First-principles data

[r2SCAN] Au3Zn (R2), (201) surface (remark: on (201), O next to Au and Zn, H to Au): E_FS(H2O dissociation, adjacent fragments, r²SCAN) = 0.44 eV